DFT-r2SCAN predicts that Re5Al8 (space group I4/m) has a volume of the unit cell (Z = 2) of 385.3 Å³ and a volume per atom of 14.82 Å³.

DFT (LDA) gives NaAlSnTe4 (space group I-4) a volume of the unit cell of 480.5 Å³ and a number of formula units Z of 2.

MACE-MPA-0 (machine-learned potential) predicts that NaSrGa6 (space group P4/mmm) has a volume of the unit cell (8 atoms) of 172.5 Å³ and a volume per atom of 21.57 Å³.

r2SCAN+rVV10 gives La4PtCu3 (space group Pmm2) a volume of the unit cell (8 atoms) of 198.1 Å³.

RPBE gives orthorhombic ZnAs a volume of the unit cell (16 atoms) of 333.3 Å³ and a volume per atom of 20.83 Å³.

DFT-r2SCAN gives K2NiF4-type Ca2SiO4 (space group I4/mmm) a volume of the unit cell (14 atoms) of 148.0 Å³ and a volume per atom of 10.57 Å³.

DFT-r2SCAN predicts that Sn3Bi6SbAs2 (space group C2/m) has a volume of the unit cell (Z = 2) of 720.1 Å³.

vdW-DF2 gives WMo2 (space group Fmmm) a volume of the unit cell (Z = 4) of 202.9 Å³.

r2SCAN+rVV10 gives AlI3Cl4 (space group Pmn2_1) a volume of the unit cell of 559.4 Å³ and a number of atoms in the cell of 16.

r2SCAN0 gives alpha-SbO2 a volume of the unit cell (24 atoms) of 305.5 Å³ and a volume per atom of 12.73 Å³.

DFT-r2SCAN predicts that TaMoW3 (space group I4mm) has a volume of the unit cell (10 atoms) of 162.1 Å³.

PET-MAD-S 1.6+D3(BJ) (machine-learned potential) predicts that zinc-blende CdTe (space group F-43m) has a volume of the unit cell (8 atoms) of 276.1 Å³ and a volume per atom of 34.51 Å³.